{"formula": "La3CuSnSe7", "sg": "P63", "case": "Er on La's site, in the growth that favours it most", "xc": "r2SCAN+rVV10 with HSE06 band edges", "remark": "further charges may be stable", "E_form (EF at midgap) [eV]": 0.34}
{"formula": "BRu6Ta2", "sg": "Fm-3m", "xc": "DFT-r2SCAN", "elastic stiffness C11 [GPa]": 449, "elastic stiffness C12 [GPa]": 227, "elastic stiffness C44 [GPa]": 181}
{"formula": "Mo2Ti", "sg": "Fd-3m", "xc": "HSEsol", "N(E) within ~0.4 eV of EF [states/eV per atom]": 0.428, "highest Gamma-point phonon wavenumber of the calculated cell [cm^-1]": 379.8}
{"formula": "GaLaO5Ti", "sg": "C2/c", "case": "(11-2) face, terminated by O over O and O, from the bulk band edges", "xc": "DFT-HSE06", "surface ionisation energy [eV]": 7.25}
{"formula": "GdSiTa", "sg": "P4/nmm", "xc": "DFT-r2SCAN", "computed E_gap with SO coupling [eV]": 0.00}
{"formula": "Sc7Cu2Te2", "sg": "Imm2", "xc": "DFT-r2SCAN", "G [GPa]": 39.9, "elastic modulus [GPa]": 101, "Poisson ratio (ν)": 0.27, "ρ_calc [g/cm³]": 4.76, "B [GPa]": 73.7, "elastic anisotropy index Aᵁ": 0.24}
{"formula": "anatase O2Ti", "xc": "DFT-HSE06", "length of lattice vector a [Å]": 3.762, "lattice parameter c [Å]": 9.602, "ρ_calc [g/cm³]": 3.903, "mean nearest-neighbor separation [Å]": 1.928, "shortest Ti–neighbor distance in the first coordination shell [Å]": 1.928, "distance from titanium to the furthest atom in its first coordination sphere [Å]": 1.980, "expt.": "a = 3.785, c = 9.513 Å (anatase, powder, diffraction database), density = 3.79 g/cm³ (anatase, single crystal)"}
{"formula": "Ac2MgH8", "sg": "Imm2", "xc": "r2SCAN shifted to the HSE06 gap", "refractive index extrapolated to infinite wavelength": 2.26, "ion-clamped dielectric constant": 5.13, "589 nm refractive index": 2.38, "static electronic birefringence": 0.047, "birefringence at 589 nm": 0.075, "Abbe number": 15}
{"formula": "Fm-3m NiSi2(110) on Imma BaAg2(112)", "xc": "r2SCAN+rVV10", "work of separation (WoS) [J/m²]": 1.55, "smallest cross-interface atomic separation [Å]": 2.56, "contact potential difference Φ(NiSi2) − Φ(BaAg2) [eV]": 1.76}
{"formula": "ScAsS3", "sg": "Pnma", "case": "at 300 K", "xc": "r2SCAN+rVV10", "κph ∥ a [W m⁻¹ K⁻¹]": 1.8, "lattice thermal conductivity κl in the b direction [W m⁻¹ K⁻¹]": 8.7, "κ_lat (c axis) [W m⁻¹ K⁻¹]": 1.1}
{"formula": "Cl6Fe2Tl", "sg": "C2", "xc": "r2SCAN+U+rVV10 shifted to the HSE06 gap", "computed blueshift of the absorption onset from the bandgap [eV]": 0.72, "direct optical absorption onset E_onset at 10 μm⁻¹ [eV]": 3.41, "optical absorption coefficient for vertical transitions at a wavelength of 589 nm [per μm]": 0.21, "ideal solar conversion efficiency of a 0.5 micron thick PV cell without phonon-assisted absorption [%]": 10.8}
{"formula": "F8Fe5O2", "sg": "P2_1/c", "xc": "DFT-HSE06", "highest Fe on-site moment magnitude within atom-centered spheres [μB]": 3.91, "highest O on-site moment magnitude within atom-centered spheres [μB]": 0.15}
{"formula": "MnTi2W2", "sg": "I4/mmm", "xc": "DFT-r2SCAN", "⟨V_Bader⟩(Ti) [Å3]": 10.7, "⟨V_Bader⟩(W) [Å3]": 19.1, "⟨V_Bader⟩(Mn) [Å3]": 18.0}
{"formula": "CdH2O6Pu", "sg": "P1", "xc": "r2SCAN shifted to the HSE06 gap with spin–orbit coupling", "refractive index extrapolated to infinite wavelength": 2.09, "ion-clamped dielectric constant": 4.35, "589 nm refractive index": 2.26, "static electronic birefringence": 0.384, "birefringence at 589 nm": 0.514, "direct optical absorption onset E_onset at 1 μm⁻¹ [eV]": 2.39}
{"formula": "Au3Hf2Pt3", "sg": "R32", "xc": "DFT-r2SCAN", "G [GPa]": 52.3, "elastic modulus [GPa]": 144, "Poisson ratio (ν)": 0.38, "ρ_calc [g/cm³]": 18.2, "B [GPa]": 200, "elastic anisotropy index Aᵁ": 1.7}
{"formula": "Na2BaThTe4", "sg": "P2/m", "xc": "r2SCAN with spin–orbit coupling", "spin splitting ΔEVB [meV]": 0.00, "spin-splitting coefficient αVB [eV Å]": 0.00, "conduction band spin-splitting energy [meV]": 0.00, "k-linear conduction-band spin-splitting coefficient [eV Å]": 0.00}